{"compound": "Cr2ZrSe", "space_group": "Cmcm, orthorhombic", "method": "PBEsol+DMFT", "remark": "not the ground state", "electronic heat capacity coefficient γ [mJ/(mol K²)]": 5.732}